Simulation summary

TiSiSe in P4/nmm by PBEsol → unit cell volume (6 atoms) 94.35 Å³